BaSnP2S6 (P21) by r²SCAN+rVV10 -> magnetic moment per atom 0.00 Bohr magnetons per atom
Pb5Sn4Te10 (C2/m) by r²SCAN -> magnetic moment per atom 0.00 Bohr magnetons per atom